Simulation summary

MgSe2TeZn2 (space group Imm2, no. 44) / SCAN0 / computed band gap Eg 3.13 eV
CoO4Te (space group P21/c, no. 14) / r2SCAN / largest atomic magnetic moment 2.57 Bohr magnetons / net magnetization 0.00 T / energy of the lowest non-ferromagnetic order relative to the ferromagnetic state -24 meV per magnetic atom
P21/c As2Se3(010) on a P63/mmc WSe2(0001) substrate / r2SCAN+rVV10 with HSE06 band edges / VBM of As2Se3 relative to WSe2 -0.48 eV / CBM of As2Se3 relative to WSe2 0.07 eV
La2RhNiB2N2 (space group P-4m2) / SevenNet-0 (machine-learned potential) / Voigt–Reuss–Hill shear modulus 41.37 GPa / E_VRH 114.5 GPa / elastic stiffness c11 206.7 GPa / elastic stiffness c12 146.8 GPa / elastic stiffness c13 133.6 GPa / elastic stiffness c33 233.0 GPa
BiScZr (space group I4/mmm, no. 139) / optPBE-vdW / volume per atom 24.5 A^3/atom
EuF6Fr2Na (space group Fm-3m, no. 225) / r2SCAN / energy above the hull (EAH) 0.0 meV per atom / mass density 6.26 g/cm3 / heat of formation with spin-orbit effects included -3.357 eV atom⁻¹
GaMg6Zn (space group Pm-3, no. 200) / PET-OMAD-S (machine-learned potential) / lowest zone-center optical phonon frequency (negative if imaginary) 79.66 cm⁻¹
BiGaIn2S6 (space group P21/m, no. 11), Si atom occupying a Ga lattice site, defect formation energy minimized over growth conditions / r2SCAN+rVV10 with HSE06 band edges (remark: further charges may be stable) / formation energy ΔEf with the Fermi level at the center of the bandgap 0.01 eV
Ca5Ga2Sb6 (space group Pbam, no. 55) / r2SCAN+rVV10 / κ_lat along the a axis at 300 K from the phonon Boltzmann equation in r2SCAN 1.30 W m-1 K-1 / phonon thermal conductivity along b at 300 K from r²SCAN Boltzmann transport calculations 1.26 W m-1 K-1 / c-axis lattice thermal conductivity at 300 K from the Boltzmann transport equation with r2SCAN 2.52 W m-1 K-1 / thermal-conductivity-weighted median phonon mean free path at 300 K from r2SCAN BTE calculations 19.2 nm / isotopically pure average lattice thermal conductivity at 300 K (r2SCAN, BTE) 1.70 W m-1 K-1 / τ_4ph⁻¹/τ_tot⁻¹ for heat-carrying modes (r2SCAN-BTE, T = 300 K) 7.3 %
AsGa3PSb (space group Imm2, no. 44) / PET-OMat-S (machine-learned potential) / lowest zone-center optical phonon frequency (negative if imaginary) 60.04 cm⁻¹
Ca3Mg (space group Pm-3m, no. 221) / r2SCAN / nearest-neighbour Ca–Ca distance 3.73 Å / distance between the nearest calcium and magnesium atoms 3.73 Å
Cs3LiSe6U2 (space group C2/m, no. 12) / r2SCAN+rVV10 / distance between the nearest uranium and selenium atoms 2.84 Å / distance between the nearest lithium and selenium atoms 2.94 Å / distance between the nearest cesium and selenium atoms 3.53 Å
R-3m TlBiS2(0001) on a Fm-3m Rb2PtCl6(111) substrate / r2SCAN+rVV10 with HSE06 band edges / VBM of TlBiS2 relative to Rb2PtCl6 2.64 eV
Pt2ScSn2Ta (space group Pmn21, no. 31) / r2SCAN / main component Vzz of the EFG tensor at Sc 1.32 ×10²¹ V/m² / η of the EFG at Sc 0.27 / Sc quadrupolar coupling constant CQ (absolute value) 7.01 MHz / highest ν_NQR(Sc) 1.49 MHz / main component Vzz of the EFG tensor at Ta -4.39 ×10²¹ V/m² / η of the EFG at Ta 0.70
CaF4Hg (space group P4/mmm, no. 123) / PET-OMAD-S (machine-learned potential) / volume per atom 13.7 A^3/atom
AuMg3Pd2 (space group P4/mmm, no. 123) / r2SCAN / ε1 at 633 nm -12 / imaginary part of the dielectric function at 633 nm 7.6
PtZn5Zr6 (space group Immm, no. 71) / r2SCAN / net spin magnetic moment including spin–orbit interaction 0.67 μB per formula unit
MoO8Re3 (space group P2, no. 3) / PBEsol / ΔHf -1.70 eV atom⁻¹
Fe3Ta2Se8 (space group Pbam) / r2SCAN / computed SOC-corrected band gap 0.00 eV
CaAlSi (space group I41md) / r2SCAN / DOS(EF) 0.35 per eV per atom
B6BrK3O10(31-42) slab (space group R3m, no. 160) / r2SCAN / surface energy γ 0.76 J/m^2
Ag2InSe3 (space group Fdd2, no. 43) / r2SCAN+rVV10 / plasma energy ħω_p 2.02 eV / √⟨v_F²⟩ 3.01 ×10⁵ m/s / ρλ 38.7 ×10⁻¹⁶ Ω m² / minimum unscreened plasma frequency 1.81 eV / ωp,max 2.14 eV / electrical resistivity times electron mean free path (ρ·λ) for transport along the best axis 33.3 ×10⁻¹⁶ Ω m²
Cs3F7Sn (space group P4/mbm, no. 127) / r2SCAN / occupation n_5p per Cs atom 5.9 / occupied Cs 5p band centre relative to the VBM -5.82 eV / occupation n_5s per Sn atom 0.5 / occupied Sn 5s band centre relative to the VBM -7.09 eV / occupation n_5p per Sn atom 0.7 / occupied Sn 5p band centre relative to the VBM -4.70 eV
GaP(100) contacted by PdTe / r2SCAN / interfacial energy γ 0.56 J/m^2